We ran r2SCAN meta-GGA on half-Heusler FeTiTe (for T = 300 K) and found that its frequency below which heat is carried in 100 nm grains (50%) is 115 cm-1 and its frequency below which heat is carried in 100 nm grains (90%) is 256 cm-1.
We ran r²SCAN+U on CrVO3 [R3c] (at 300 K) and found that its frequency below which heat is carried in 100 nm grains (50%) is 156 cm-1 and its frequency below which heat is carried in 100 nm grains (90%) is 298 cm-1.
When monoclinic CrSbSe4 [C2/m] (for T = 600 K) is calculated with r²SCAN+rVV10, the frequency below which heat is carried in 100 nm grains (50%) is 60 cm-1 and the frequency below which heat is carried in 100 nm grains (90%) is 111 cm-1.
When cubic magnesium manganese telluride MgMn2Te4 [Fd-3m] (for T = 300 K) is calculated with r²SCAN+rVV10, the frequency below which heat is carried in 100 nm grains (50%) is 42 cm-1 and the frequency below which heat is carried in 100 nm grains (90%) is 84 cm-1.
We ran r²SCAN+rVV10 on monoclinic lanthanum bromide La2Br5 [P2_1/m] (for T = 300 K) and found that its frequency below which heat is carried in 100 nm grains (50%) is 38 cm-1 and its frequency below which heat is carried in 100 nm grains (90%) is 103 cm-1.
When monoclinic barium tin sulfide BaSn3S6 [P2_1/m] (for T = 300 K) is calculated with r²SCAN+rVV10, the frequency below which heat is carried in 100 nm grains (50%) is 41 cm-1 and the frequency below which heat is carried in 100 nm grains (90%) is 118 cm-1.
When monoclinic silver nickel fluoride Ag2Ni3F8 [C2/m] (for T = 300 K) is calculated with r²SCAN+U, the frequency below which heat is carried in 100 nm grains (50%) is 46 cm-1 and the frequency below which heat is carried in 100 nm grains (90%) is 205 cm-1.
When Ho2O2(SO4) [C2/c] (at 600 K) is calculated with r2SCAN meta-GGA, the frequency below which heat is carried in 100 nm grains (50%) is 89 cm-1 and the frequency below which heat is carried in 100 nm grains (90%) is 525 cm-1.
When orthorhombic chromium uranate [Pbcn] (for T = 300 K) is calculated with r²SCAN+U, the frequency below which heat is carried in 100 nm grains (50%) is 82 cm-1 and the frequency below which heat is carried in 100 nm grains (90%) is 238 cm-1.
We ran r2SCAN meta-GGA on rhombohedral potassium scandium tin sulfide K3Sc3SnS8 [R-3m] (for T = 600 K) and found that its frequency below which heat is carried in 100 nm grains (50%) is 59 cm-1 and its frequency below which heat is carried in 100 nm grains (90%) is 243 cm-1.
When trigonal indium gallium iridium oxide InGaIrO6 [P-31c] (for T = 600 K) is calculated with r2SCAN meta-GGA, the frequency below which heat is carried in 100 nm grains (50%) is 72 cm-1 and the frequency below which heat is carried in 100 nm grains (90%) is 176 cm-1.
We ran r²SCAN+rVV10 on triclinic Tl2SiS3 [P-1] (for T = 300 K) and found that its frequency below which heat is carried in 100 nm grains (50%) is 22 cm-1 and its frequency below which heat is carried in 100 nm grains (90%) is 193 cm-1.
When monoclinic Li2MnO3 (for T = 300 K) is calculated with r²SCAN+U, the frequency below which heat is carried in 100 nm grains (50%) is 142 cm-1 and the frequency below which heat is carried in 100 nm grains (90%) is 363 cm-1.
When monoclinic yttrium niobate [P2/c] (for T = 300 K) is calculated with r2SCAN meta-GGA, the frequency below which heat is carried in 100 nm grains (50%) is 105 cm-1 and the frequency below which heat is carried in 100 nm grains (90%) is 337 cm-1.
When orthorhombic Ga2Al2Sb2O9 [Pbam] (for T = 300 K) is calculated with r2SCAN meta-GGA, the frequency below which heat is carried in 100 nm grains (90%) is 425 cm-1.
We ran r²SCAN+rVV10 on δ-GeS2 [I41/acd] (at 300 K) and found that its frequency below which heat is carried in 100 nm grains (50%) is 39 cm-1 and its frequency below which heat is carried in 100 nm grains (90%) is 127 cm-1.